First-principles data

Crystal  Symmetry  System  Theory  Average DOS within approximately ±0.2 eV of the Fermi level [states/eV per atom]
Ta2SiSeTe  P3m1  -  rSCAN  0.254
BaPt2As  I-42d  (110) facet, 5.5 Å thick film  MS-B86bl  0.368